Task: estimate the r²SCAN result for V3Os (Fm-3m) (element: N).
Answer: average binding energy of interstitial N 1.44 eV atom⁻¹, volume increase of the N-filled structure relative to the unfilled host 20.8 %, energy above competing phases after full N insertion 257 meV/atom, abs(ΔV) per N atom added 5.5 Å³ and mean nitrogen binding energy in the N-filled host 1.44 eV